Computed values

formula  space group  case  theory  result
AuLaSrTe3  Pnma, orthorhombic  -  r²SCAN+rVV10  mean Bader charge (Sr) 1.50 e; mean Bader charge (La) 1.73 e; mean Bader charge (Au) -0.45 e; mean Bader charge (Te) -0.93 e
SrPd2Al  P63/mmc  -  PET-OMAD-S (machine-learned potential)  formation energy -0.73 eV/atom
FeMnO6Si2  C2/c, monoclinic  for T = 600 K  r²SCAN+U  frequency below which heat is carried (50%) 76 cm-1; frequency below which heat is carried (90%) 535 cm-1
GaSc6Zn2  Immm, orthorhombic  -  r²SCAN  resistivity times mean free path along worst axis 45.1 ×10⁻¹⁶ Ω m²
SrCa2Pd2  P4/mbm  -  r²SCAN  states at the Fermi level 0.29 per eV per atom
(103) BaP2Rh2 surface  I4/mmm, tetragonal  Rh-terminated, with P beneath  r²SCAN  tensile surface stress averaged over directions -0.1 N/m
GaLaSiY  Amm2, orthorhombic  -  r²SCAN  resistivity times mean free path along worst axis 42.0 ×10⁻¹⁶ Ω m²; spin polarisation of current 38 %
Sr2SeS  P4/mmm  (100) surface, ending in half a plane of SrSe over SrS  r²SCAN+rVV10  outer atoms move out from slab middle (Se) 0.04 Å; outer atoms move out from slab middle (Sr) -0.29 Å